DFT results

crystal & symmetry & functional & formation energy [eV per atom] \\
\hline
HfNb₂Al & P4₂/mmc, no. 131 & r²SCAN & -0.18 \\